[vdW-DF3-opt2] B1 AlP: unit cell volume (8 atoms) = 129.9 Å³
[r2SCAN] tetragonal ZrNiP2 (space group P4/nmm): unit cell volume = 115.7 Å³, number of formula units Z = 2
[SevenNet-0 (machine-learned potential)] rhombohedral AgTlO2 (space group R-3m): volume of the conventional unit cell (hexagonal axes) = 205.2 Å³, number of formula units Z = 3
[r²SCAN+rVV10] triclinic KFeH4P4O14 (space group P-1): volume of the conventional unit cell (24 atoms) = 268.8 Å³
[PBEsol] B2 MgTl (space group Pm-3m): volume of the unit cell = 47.29 Å³, number of formula units Z = 1
[HSE06] tetragonal Cu2MnSiSe4 (space group I-42m): volume of the unit cell = 353.9 Å³, number of formula units Z = 2, volume per atom = 22.12 Å³
[PBEsol] tetragonal UPd2Si2 (space group I4/mmm): cell volume = 163.9 Å³, number of formula units Z = 2
[r²SCAN+D3(BJ)] SiS2 (space group P42/nmc): unit-cell volume (Z = 2) = 124.7 Å³
[SevenNet-0+D3(BJ) (machine-learned potential)] monoclinic Y2In2GaN5 (space group C2/m): unit cell volume = 254.7 Å³, number of formula units Z = 2, volume per atom = 12.74 Å³
[LDA] hexagonal Zr6FeTe2 (space group P-62m): unit-cell volume = 180.4 Å³, number of formula units Z = 1
[r²SCAN+rVV10] rhombohedral KHoTe2 (space group R-3m): unit cell volume (hexagonal axes) = 416.8 Å³, number of formula units Z = 3
[SevenNet-l3i5 (machine-learned potential)] orthorhombic ZrTaTi6Si8 (space group Pmm2): volume of the conventional unit cell (16 atoms) = 246.3 Å³
[PBEsol] cubic LiCuHf4S8 (space group F-43m): cell volume V = 1092 Å³, number of atoms in the cell = 56
[r2SCAN] orthorhombic Zn3HgS4 (space group Pmm2): unit cell volume = 168.0 Å³, number of formula units Z = 1
[LDA] hexagonal Kr (space group P6_3/mmc): volume of the unit cell (2 atoms) = 75.38 Å³
[r2SCAN] orthorhombic ZrTi2Cr3Ge3 (space group Amm2): unit-cell volume = 283.5 Å³, number of atoms in the cell = 18
[LDA] tetragonal K2AlF5 (space group P4/mmm): conventional cell volume = 116.7 Å³, number of formula units Z = 1
[PBEsol] CdSe (space group P63/mmc): cell volume (Z = 2) = 90.46 Å³
[r2SCAN] rhombohedral Na4HgP2 (space group R-3m): cell volume V (hexagonal axes) = 544.2 Å³, number of formula units Z = 3
[SevenNet-0 (machine-learned potential)] trigonal PtNiCuAl2 (space group P3m1): unit cell volume = 74.15 Å³, number of formula units Z = 1
[MACE-MPA-0 (machine-learned potential)] monoclinic GeCSi2O8 (space group C2): conventional cell volume = 300.2 Å³, number of formula units Z = 2
[r²SCAN+rVV10] tetragonal K4Sr2As2O (space group I4/mmm): cell volume = 479.2 Å³, number of atoms in the cell = 18
[r2SCAN] monoclinic Rb4RuO4 (space group C2/m): volume of the conventional unit cell = 382.3 Å³, number of formula units Z = 2, volume per atom = 21.24 Å³
[r2SCAN] La3Ir3Ga2 (space group Cmcm): unit cell volume (Z = 4) = 712.7 Å³